Simulation summary

Calculations on portlandite Ca(OH)2 with the Bethe-Salpeter equation (on r2SCAN's bands, from G0W0's gap) yield a calculated E_opt (lowest bright exciton, QP gap from G0W0) of 6.73 eV.